Calculated properties

We ran r2SCAN+rVV10 on Ta₃BiO₉ (P2₁/m, No. 11) and found that its magnetic moment is 0.00 μB per formula unit.
When TaCrSiO₆ (P4₂nm, No. 102) is calculated with r2SCAN+U, the magnetic moment is 0.00 μB per formula unit.
We ran HSE on ScB₃O₆ (Ibam, No. 72) and found that its magnetic moment is 0.00 μB per formula unit.
We ran LDA on NiAs-type CrSb (remark: other calculations of this phase find no net moment) and found that its magnetic moment is 2.56 μB per formula unit.
We ran GGA-PBEsol on TbNaS₂ (R-3m, No. 166) (remark: other calculations of this phase find no net moment) and found that its magnetic moment is 6.0 μB per formula unit.
When Tl6WO12 (R-3) is calculated with HSE, the magnetic moment is 0.00 μB per formula unit.
We ran LDA on Co₅IrW₂ (Amm2, No. 38) and found that its magnetic moment is 0.00 μB per formula unit.
We ran r2SCAN+rVV10 on Th2GeSi3 (Imm2) and found that its magnetic moment is 0.00 μB per formula unit.
When FeB-type MnB is calculated with r²SCAN, the magnetic moment is 2.09 μB per formula unit.
We ran r2SCAN+rVV10 on CuTi₂ (I4/mmm, No. 139) and found that its magnetic moment is 0.00 μB per formula unit.
We ran r2SCAN+rVV10 on MnSe₂O₅ (C2/c, No. 15) (remark: other calculations of this phase find no net moment) and found that its magnetic moment is 5.00 μB per formula unit.
We ran r2SCAN+U+rVV10 on WGaCl₈ (Cmcm, No. 63) (remark: the magnetic order is undecided) and found that its magnetic moment is 1.0 μB per formula unit.
When CoRuSi₂ (P2₁, No. 4) is calculated with GGA-PBEsol (remark: other calculations of this phase find no net moment), the magnetic moment is 0.71 μB per formula unit.
When Pt₂PdCa₂ (Immm, No. 71) is calculated with GGA-PBEsol, the magnetic moment is 0.00 μB per formula unit.
We ran r²SCAN on HfCo6Al5 (Cmmm) and found that its magnetic moment is 0.00 μB per formula unit.
We ran r2SCAN+rVV10 on LaTaO4 (Cmc21) and found that its magnetic moment is 0.00 μB per formula unit.